{"formula": "Ga–Se–S glass (20 at.% Ga, 36 at.% Se and 44 at.% S)", "xc": "r²SCAN+rVV10", "remark": "a learned potential made the glass", "constant-volume specific heat (harmonic approximation, 100 K) [J/g·K]": 0.262, "constant-volume specific heat (harmonic approximation, 150 K) [J/g·K]": 0.328, "constant-volume specific heat (harmonic approximation, 200 K) [J/g·K]": 0.367, "constant-volume specific heat (harmonic approximation, 250 K) [J/g·K]": 0.389, "constant-volume specific heat (harmonic approximation, 300 K) [J/g·K]": 0.404, "constant-volume specific heat (harmonic approximation, 400 K) [J/g·K]": 0.419}
{"formula": "HfPd2S4Se2", "sg": "P-3m1", "case": "start: r²SCAN, carriers: electrons", "xc": "G0W0@r²SCAN, with spin-orbit coupling where it matters, at 300 K", "G0W0 electron density-of-states effective mass [m_0]": 3.72}
{"formula": "Al2CNOY", "sg": "R-3m", "case": "lattice parameters set to ScAl2CNO values", "xc": "MACE-MPA-0 (machine-learned potential)", "lowest q = 0 optical phonon frequency ν_opt (minus sign if imaginary) [1/cm]": 93.74}
{"formula": "BiCrNiO5", "sg": "P-1", "xc": "hybrid DFT (HSE06)", "ε∞": 5.12, "refractive index": 2.26, "birefringence": 0.192, "sub-bandgap reflectance": 0.150, "electronic polarizability volume [Å³ per formula unit]": 14.4}